First-principles data

| compound | symmetry | theory | remark | E_form [eV atom⁻¹] |
|---|---|---|---|---|
| HeCoF3 | I41/a, No. 88 | r2SCAN+U | - | -1.68 |
| VWP2 | P63/mmc, No. 194 | PBEsol | - | -0.76 |
| ordered Sn0.5Si0.5O2 | C2/m, No. 12 | PBE | doubtful: it includes the strain energy of another functional's geometry | -2.01 |
| Sc4Pt7Ga6 | Im-3m, No. 229 | PBE | - | -1.00 |
| Cs3Nb2Cl15 | P321, No. 150 | r2SCAN+rVV10 | - | -1.69 |
| MoAs2 | C2/m, No. 12 | PBEsol | - | -0.32 |
| ScMgIn | P-62m, No. 189 | r2SCAN | - | -0.37 |
| KLaTe2 | R-3m, No. 166 | PET-MAD-S 1.6 (machine-learned potential) | - | -1.80 |
| (H3O)Ca(HSO4)3 | R3c, No. 161 | r2SCAN+rVV10 | - | -1.52 |
| Li3Cu3Nb2S8 | I213, No. 199 | r2SCAN | - | -1.00 |
| CsZnGa6 | R-3m, No. 166 | r2SCAN | - | -0.08 |
| MAX-phase Mo2GaC | - | PBE | - | -0.13 |
| ScHfTi2N4 | P63/mmc, No. 194 | r2SCAN | - | -1.97 |
| Y3TlN | Pm-3m | PBE | - | -0.97 |
| ordered Na1.75Li0.25Se | P-43m, No. 215 | PBEsol | - | -1.05 |
| Ti9N | C2/m, No. 12 | r2SCAN | - | -0.41 |
| ZrWGe2 | P-6m2, No. 187 | r2SCAN+rVV10 | - | 0.01 |
| ordered In0.5Ga0.5N | P3m1, No. 156 | MS2 | doubtful: it includes the strain energy of another functional's geometry | -0.13 |
| Hg4O | Pmma, No. 51 | r2SCAN+rVV10 | - | -0.11 |
| NbO2Cl | P21/m | r2SCAN+rVV10 | - | -2.52 |
| UON | R-3m | PBEsol | - | -2.38 |
| ZnAl2Se4 | I-4, No. 82 | PBEsol | - | -0.80 |
| LiMg2O2 | R-3m | r2SCAN+rVV10 | - | -2.29 |
| InGe4SeI2 | P-3m1 | r2SCAN+rVV10 | - | -0.27 |